{"formula": "Cr8Co", "sg": "I4/mmm", "xc": "PBEsol", "unit cell volume [Å³]": 199.9, "number of formula units Z": 2}